[DD-RSH-CAM] Cu2CdSiTe2Se2 (space group Fmm2), N on Te's site: transition level above valence band (0/-1) = 0.04 eV, transition level below conduction band (0/-1) = 1.41 eV
[GLLB-SC] SnS2, atomically thin sheet, -2.4% biaxial strain in its plane: mean electron mass = 0.39 electron masses
[DFT (r2SCAN)] 3C-SiC, interstitial sulfur (S_i) diffusion, +2 charge state (remark: this method missed its lab check): migration barrier (in all three dimensions) = 2.47 eV
[r2SCAN+rVV10] Ba8Pd3As (space group R-3m, No. 166): exfoliation energy = 34.3 meV/Å², exfoliation energy = 214 meV/atom, exfoliation energy from a better stacking = 34.6 meV/Å², layer states at Fermi level = 1.06 per eV per atom, layer work function = 2.46 eV
[DFT (r2SCAN)] Sc2Re3Al (space group P63/mmc, No. 194): interband ε2 (0.5 eV) = 58, interband ε2 (0.75 eV) = 33, interband ε2 (1 eV) = 25, interband ε2 (1.25 eV) = 27, interband ε2 (1.5 eV) = 24, interband ε2 (2 eV) = 30
[DFT (r2SCAN)] Co2Mn3S8 (space group C2/m, No. 12): mean Bader charge (Co) = 0.84 e, mean Bader charge (Mn) = 1.33 e, mean Bader charge (S) = -0.71 e
[DFT (r2SCAN)] Cu2Au3Zn3 (space group P-62m, No. 189): quadrupole coupling size (Zn) = 16.1 MHz, highest NQR line (Zn) = 4.58 MHz
[r2SCAN with HSE06 band edges] 6H-RbMgF3, missing fluorine atom, site 6h at 0.52 0.04 0.25 (remark: further charges may be stable): zero phonon line (hole capture at charge 0) = 7.20 eV, relaxation energy (hole capture at charge 0) = 1.65 eV, mean phonon energy (hole capture at charge 0) = 48 meV, lower bound on the Huang Rhys factor (hole capture at charge 0) = 34.2, classical barrier to nonradiative capture (hole capture at charge 0) = 4.68 eV, emission peak if radiative (hole capture at charge 0) = 5.55 eV
[DFT (r2SCAN)] Y3Au2In (space group P4/mmm, No. 123): energy of formation = -0.82 eV per atom
[r2SCAN with HSE06 band edges] pseudowollastonite-type SrSiO3, native strontium interstitial (remark: further charges may be stable): unpaired electrons (charge +2) = 0.00, unpaired electrons (charge +1) = 1
[DFT (PBEsol)] KLuSe2 (space group P-3m1, No. 164), +1% biaxial strain in the (10-10) plane (remark: without LO-TO splitting): top optical phonon = 181 cm⁻¹
[HSE06 + SOC] SrAu2GeSe4 (space group I222, No. 23), n-type carriers: highest power factor over relaxation time (with a coefficient of at least 100 microvolt per K, 300 K) = 4.6 ×10¹⁰ W/(m K² s), highest power factor over relaxation time (with a coefficient of at least 100 microvolt per K, 600 K) = 14 ×10¹⁰ W/(m K² s)